First-principles data

tetragonal B2 Fe3 in P4/mbm by DFT-r2SCAN => pressure coefficient dω/dp of the highest optical phonon 2.9 cm-1/GPa, −d ln ω_max/d ln V 0.93, bulk modulus B 237 GPa
Laves phase KBi2 by r2SCAN+rVV10 => pressure coefficient dω/dp of the highest optical phonon 4.5 cm-1/GPa, −d ln ω_max/d ln V 1.60, lowest Grüneisen parameter among modes from 50 cm-1 upward 1.6, bulk modulus B 35 GPa
LaRh(BO3)2 in R-3 by DFT-r2SCAN => pressure coefficient dω/dp of the highest optical phonon 5.5 cm-1/GPa, −d ln ω_max/d ln V 0.68, lowest Grüneisen parameter among modes from 50 cm-1 upward -0.5, bulk modulus B 157 GPa
åkermanite-type Sr2CuSi2O7 by DFT-r2SCAN => pressure coefficient dω/dp of the highest optical phonon 6.0 cm-1/GPa, −d ln ω_max/d ln V 0.56, lowest Grüneisen parameter among modes from 50 cm-1 upward -2.9, bulk modulus B 96 GPa